First-principles data

We ran r2SCAN+rVV10 on TmAlS$_3$ in Ama2 (remark: 4f levels left out) and found that its energy above hull is 36 meV/atom and its density is 3.94 g/cm³.
We ran r2SCAN+rVV10 shifted to the HSE06 gap on GeSbTe in Pnna and found that its computed onset above band gap is 0.12 eV, its onset of direct absorption at 10 per μm is 1.69 eV, its direct absorption at 589 nm is 20 per μm and its efficiency of an ideal solar cell 0.5 μm thick by direct absorption is 29.0 %.
We ran r2SCAN meta-GGA on Cu3VSe2S2 in Cmm2 and found that its field gradient Vzz (S) is -2.47 ×10²¹ V/m², its field gradient's asymmetry (S) is 0.05, its quadrupole coupling size (S) is 4.14 MHz and its highest NQR line (S) is 2.07 MHz.
We ran r2SCAN meta-GGA on Ti4C3As in P63/mmc and found that its mean interband ε2 from 800 to 2500 nm is 37.